| formula | symmetry | method | electrons per atom (filled shells, Cd 4d) | band centre from the valence band top (filled shells, Cd 4d) [eV] | electrons per atom (filled shells, Rh 4d) | band centre from the valence band top (filled shells, Rh 4d) [eV] | electrons per atom (filled shells, F 2p) | band centre from the valence band top (filled shells, F 2p) [eV] |
|---|---|---|---|---|---|---|---|---|
| RhCdNa₂F₈ | Cmmm | DFT (r2SCAN) | 9.9 | -5.86 | 6.6 | -3.30 | 5.6 | -3.16 |